DFT results

r²SCAN predicts that Sr$_{3}$FeWMoO$_{9}$ (space group P4mm, tetragonal) (wavelength: 555, thickness: 200) has a contrast of the reflectance between polarisations at 555 nm of 15 points. r²SCAN gives ScHf$_{3}$N$_{4}$ (space group Cmmm, orthorhombic) a contrast of the reflectance between polarisations at 555 nm of 0 points.